DFT results

r²SCAN predicts that SrCaMgIrO6 (#1) has a magnetic moment per formula unit of 0.00 μB.
r²SCAN gives Na3CrH6 (#148) a magnetic moment per formula unit of 3.0 μB.
PBEsol gives Zr5VAu2 (#115) (remark: not the ground state) a magnetic moment per formula unit of 0.67 μB.
r2SCAN+rVV10 gives V2Mo2O11 (#2) a magnetic moment per formula unit of 0.00 μB.
PBE+U gives Gd2RhSi3 (P63/mmc) a magnetic moment per formula unit of 0.00 μB.
r²SCAN gives La2Y3Mg2 (#65) a magnetic moment per formula unit of 0.00 μB.
r2SCAN+rVV10 predicts that HgIn4P5 (I-4) has a magnetic moment per formula unit of 0.00 μB.
r²SCAN predicts that DyIrSn (#189) (remark: 4f moments left out) has a magnetic moment per formula unit of 0.00 μB.
r2SCAN+rVV10 predicts that barium metavanadate (#12) has a magnetic moment per formula unit of 0.00 μB.
LAK gives CoRuAl (F-43m) (remark: another spin order may be lower) a magnetic moment per formula unit of 2.94 μB.
r2SCAN+rVV10 gives MgCdTe4 (R-3) a magnetic moment per formula unit of 0.00 μB.
r²SCAN predicts that CrNb9O6 (#99) has a magnetic moment per formula unit of 0.00 μB.